Laboratory data

PrOs4Sb12 was studied experimentally, and its Sommerfeld coefficient equals 649 mJ/(mol K²).